DFT results

Ti2CoIn (C2/m, monoclinic) was studied in PBEsol, where its unit-cell volume equals 260.9 Å³, its number of formula units Z equals 4 and its volume per atom equals 16.30 Å³.
La6Mg23Ir (Fm-3m) was studied in r²SCAN, where its unit-cell volume (Z = 4) equals 3143 Å³.
YNi2CuZn2 (Cmmm, orthorhombic) was studied in PBEsol, where its unit-cell volume equals 172.8 Å³ and its number of formula units Z equals 2.
Within r²SCAN+rVV10, Pb2Sb2Te5 (P-3m1, trigonal) is found to have a unit-cell volume (9 atoms) of 300.3 Å³.
Zn2TiO4 (I4/mmm, tetragonal) was studied in HSE06, where its unit-cell volume equals 154.3 Å³, its number of atoms in the cell equals 14 and its volume per atom equals 11.02 Å³.
scheelite-type YVO4 was studied in r²SCAN, where its unit-cell volume equals 283.2 Å³ and its number of atoms in the cell equals 24.
ScPb2PS6 (Fm-3m, cubic) was studied in PET-MAD-S 1.6 (machine-learned potential), where its unit-cell volume equals 849.2 Å³, its number of formula units Z equals 4 and its volume per atom equals 21.23 Å³.
BaZnGa (P63/mmc, hexagonal) was studied in r²SCAN+SOC, where its unit-cell volume (Z = 2) equals 172.0 Å³.
AuTeH (P-1, triclinic) was studied in rev-vdW-DF2, where its unit-cell volume (6 atoms) equals 154.1 Å³.
HfTi3CN2 (P1, triclinic) was studied in MACE-MPA-0 (machine-learned potential), where its unit-cell volume (14 atoms) equals 165.0 Å³.
Within vdW-DF2, SrSnS3 (Pnma, orthorhombic) is found to have a unit-cell volume (20 atoms) of 525.0 Å³.
Sr2SiO4 (I4/mmm) was studied in PBEsol, where its unit-cell volume equals 166.1 Å³ and its number of formula units Z equals 2.
Within PBEsol, Sc5MnAl2C2 (I4/mmm) is found to have a unit-cell volume (Z = 2) of 333.8 Å³ and a volume per atom of 16.69 Å³.
Within r²SCAN, Sr3UO6 (P21/c, monoclinic) is found to have a unit-cell volume of 323.2 Å³ and a number of formula units Z of 2.
Within BEEF-vdW, body-centered cubic Ta is found to have a unit-cell volume of 36.70 Å³, a number of atoms in the cell of 2 and a volume per atom of 18.35 Å³.
Within PBEsol, FeCu2Al4 (I4/mmm, tetragonal) is found to have a unit-cell volume (Z = 2) of 191.3 Å³.